Within r2SCAN+U, V$_{4}$TlO$_{10}$ (space group C2/m, No. 12) is found to have a volume of the conventional unit cell of 816.6 Å³, a number of formula units Z of 4 and a volume per atom of 13.61 Å³.
Within DFT (r2SCAN), Cu$_{2}$CaP$_{2}$ (space group I4/mmm, No. 139) is found to have a unit cell volume of 155.3 Å³, a number of formula units Z of 2 and a volume per atom of 15.53 Å³.